Mg2CdO3 (space group C2/c); DFT (PBEsol); bulk modulus: 151 GPa
GeV4Te4S4 (space group F-43m); DFT (r2SCAN); quadrupole coupling size (V): 2.86 MHz; highest NQR line (V): 0.608 MHz; field gradient Vzz (Te): 45.9 ×10²¹ V/m²; field gradient's asymmetry (Te): 0.02; field gradient Vzz (S): -3.46 ×10²¹ V/m²; field gradient's asymmetry (S): 0.11
PdCs2I2Br4 (space group I4/mmm); r2SCAN+rVV10; electron mass (in the ab plane): 1.6 m_e; electron mass (along c): 0.069 m_e
Fr2Pu3O14Te2 (space group P-1); r2SCAN+U; other spins edge below the valence band top: 0.29 eV; other spins edge above the conduction band bottom: 0.38 eV
Li-Er-Ni-Sn compound LiErNiSn (space group F-43m); PBEsol+DMFT; largest lasting moment of a d shell in the paramagnet: 0.010 μB; largest instantaneous moment of a d shell: 0.986 μB
indium phosphide (InP), (V_{In} + V_{P}) complex; DFT (r2SCAN); metastable transition level above valence band (0/-1): 0.80 eV; metastable transition level above valence band (-1/-2): 0.46 eV
LaTeO4Cl (space group C2/m); DFT (r2SCAN); distance to the next valence band: 0.17 eV
LaGeF (space group Cmcm); DFT (r2SCAN); volume: 19.9 Å³/atom
CrP4O11 (space group P21/c); r2SCAN+U shifted to the HSE06 gap; onset of direct absorption at 1 per μm: 4.01 eV; calculated onset above band gap: 0.03 eV; onset of direct absorption at 10 per μm: 8.65 eV; direct absorption at 589 nm: 0.00 per μm; efficiency of an ideal solar cell 0.5 μm thick by direct absorption: 0.0 %
potassium copper vanadium chloride (K2CuVCl6) (space group C2); r2SCAN+U+rVV10; formation energy: -1.62 eV/atom
IrPt2Ni3Al6 (space group P4mm), neutral Pt vacancy (next to 8 Al, 1 Ni and 5 Pt), 48-atom cell; SG4 (remark: doubtful: a reported test of magnetic order or of stability may not show what is said of it); density of states within about 0.4 eV of the Fermi level: 0.378 states/eV per atom
Mo3WSTe7 (space group Cm); optB88-vdW; calculated widest gap near the Fermi level: 0.639 eV; calculated gap between filled and empty levels: 0.639 eV
scandium molybdenum oxide (Sc2Mo3O12) (space group P2/c); DFT (r2SCAN); density: 4.59 g/cm³; energy above competing phases: 58 meV/atom; cohesive energy: 6.08 eV/atom
beryllium telluride (BeTe) (space group F-43m), +1.2% [110] uniaxial strain; GFN1-xTB (tight binding); energy relative to the unstrained cell: 1.429 meV/atom; uniaxial stress, positive in tension: 1.776 GPa
TaPdPt4 (space group C2/m); DFT (r2SCAN) (remark: metallic, and in good metals electrons carry most of the heat); bulk over shear modulus: 2.78; longitudinal sound speed: 4.47 km/s; transverse sound speed: 2.21 km/s; mean sound speed: 2.48 km/s; Debye temperature: 296 K; minimum lattice thermal conductivity: 0.80 W/(m K)
Ca3NiMnO6 (space group R-3c); r2SCAN+U; electrons per atom (filled shells, Ni 3d): 8.2; band centre from the valence band top (filled shells, Ni 3d): -2.82 eV; electrons per atom (filled shells, Mn 3d): 4.8; band centre from the valence band top (filled shells, Mn 3d): -3.70 eV; electrons per atom (filled shells, O 2p): 5.2; band centre from the valence band top (filled shells, O 2p): -2.19 eV
Ti-V-Pt compound TiV2Pt (space group P4_2/mmc); DFT (r2SCAN); quadrupole coupling size (V): 1.71 MHz; highest NQR line (V): 0.362 MHz
sodium chromium plutonium selenide (Na2CrPuSe4) (space group P2/m); DFT (r2SCAN); calculated band gap: 0.00 eV
Ge2MoO6 (space group C2/c); r2SCAN+U; hole mass (along c): 1.9 m_e; hole mass (along b): 6.1 m_e; hole mass (normal to the bc plane): 32 m_e
monoclinic As2Se3, Ni_{i} defect; r2SCAN+rVV10 with HSE06 band edges (remark: further charges may be stable); zero phonon line (electron capture at charge +1): 1.27 eV; relaxation energy (electron capture at charge +1): 0.88 eV
copper platinum cobalt oxide (CuPtCo2O4) (space group P2/c); DFT (PBEsol); volume: 9.9 Å³/atom
Ba2PtNi (space group R3m); DFT (PBEsol); lowest optical phonon at the zone centre (negative if imaginary): 55.49 cm⁻¹
Y4Te2SeS4 (space group C2/m); r2SCAN+rVV10; distance to the next valence band: 0.23 eV
ZnSr2Ge2OS6 (space group P-42_1m); DFT (r2SCAN) (remark: signs depend on the cell's orientation); second-harmonic coefficient (d14): -0.62 pm/V
ZnTiNb2O8 (space group P2); DFT (r2SCAN); volume: 11.0 Å³/atom
Sr3LaMnCrO8 (space group Amm2); r2SCAN+U; elastic constant (C44): 77.9 GPa; elastic constant (C55): 77.9 GPa; elastic constant (C66): 103 GPa
thorium germanide (ThGe2) (space group Cmmm); DFT (r2SCAN); net magnetic moment: 0.00 μB/atom
potassium scandium technetium oxide (K3Sc3TcO8) (space group R-3m); DFT (r2SCAN); hole mass (in the ab plane): 2.7 m_e; hole mass (along c): 9.0 m_e
TlBiIn2Br6 (space group P21/c); r2SCAN+rVV10; field gradient Vzz (In): 1.94 ×10²¹ V/m²; field gradient's asymmetry (In): 0.99; quadrupole coupling size (In): 36.3 MHz; highest NQR line (In): 5.53 MHz
iron cobalt germanide (Fe2Co3Ge) (space group P-3m1), (01-12)-oriented surface, Fe2Co3Ge termination above Fe2Co3Ge; DFT (r2SCAN); surface energy: 2.19 J/m2
BaW2O12P2 (space group P2_1/c); DFT (r2SCAN); mean Bader basin volume (Ba): 24.3 Å³; mean Bader basin volume (W): 9.2 Å³; mean Bader basin volume (P): 2.7 Å³; mean Bader basin volume (O): 15.0 Å³
Ba-Mg-In-Al compound BaMgInAl2 (space group Imm2); DFT (r2SCAN); mean interband ε2 from 800 to 2500 nm: 27